compound; symmetry; method; result
Mg₂Cd₂Te₃Se; C2, monoclinic; r²SCAN+rVV10; "cell volume 514.1 Å³; number of formula units Z 2; volume per atom 32.13 Å³"
stishovite (SiO2); P42/mnm; DFT-r2SCAN; unit-cell volume (Z = 2) 46.75 Å³
Tb₃ZrAs₄; Cmmm, orthorhombic; DFT-PBEsol; cell volume (Z = 2) 359.7 Å³
Na₂BiScS₄; P2/m, monoclinic; DFT-r2SCAN; "volume of the unit cell 176.6 Å³; number of atoms in the cell 8"